Computed values

Within r2SCAN+rVV10, ZnScGaO4 in P4322 is found to have a conventional cell volume of 307.7 Å³ and a number of atoms in the cell of 28.
Fe8Ni4As5 in I4/m was studied in PBE, where its unit cell volume (Z = 2) equals 424.3 Å³.
lithium gallium nitride in #206 was studied in HSE06, where its volume of the conventional unit cell equals 868.8 Å³, its number of formula units Z equals 16 and its volume per atom equals 9.050 Å³.
Within SevenNet-l3i5 (machine-learned potential), Sr2Ba3CdPb2Te8 in C2/m is found to have a unit cell volume (32 atoms) of 1246 Å³ and a volume per atom of 38.94 Å³.